barium iron molybdenum oxide (No. 139) by r2SCAN meta-GGA => net magnetic moment 0.00 μB per formula unit